DFT results

Electrons in CsAu₃Se₂ (space group P3̄m1) was studied in HSE06 + spin-orbit coupling, where its peak thermoelectric power factor per relaxation time at room temperature equals 13 ×10¹⁰ W/(m K² s), its peak thermoelectric power factor per relaxation time at 600 K equals 41 ×10¹⁰ W/(m K² s) and its peak thermoelectric power factor per relaxation time at 900 K equals 68 ×10¹⁰ W/(m K² s).

Within HSE06 + spin-orbit coupling, holes in aluminum thiophosphate (AlPS₄) (space group P222) is found to have a peak thermoelectric power factor per relaxation time at room temperature of 5.0 ×10¹⁰ W/(m K² s), a peak thermoelectric power factor per relaxation time at 600 K of 11 ×10¹⁰ W/(m K² s) and a peak thermoelectric power factor per relaxation time at 900 K of 15 ×10¹⁰ W/(m K² s).

Electrons in Zn2Ni3O8 (space group C2/m) was studied in HSE06 + spin-orbit coupling, where its peak thermoelectric power factor per relaxation time at room temperature equals 21 ×10¹⁰ W/(m K² s), its peak thermoelectric power factor per relaxation time at 600 K equals 44 ×10¹⁰ W/(m K² s) and its peak thermoelectric power factor per relaxation time at 900 K equals 54 ×10¹⁰ W/(m K² s).

Within HSE06 + spin-orbit coupling, electrons in NaBa₄Bi₃O₁₂ (space group Im3̄m) is found to have a peak thermoelectric power factor per relaxation time at room temperature of 2.4 ×10¹⁰ W/(m K² s), a peak thermoelectric power factor per relaxation time at 600 K of 6.5 ×10¹⁰ W/(m K² s) and a peak thermoelectric power factor per relaxation time at 900 K of 12 ×10¹⁰ W/(m K² s).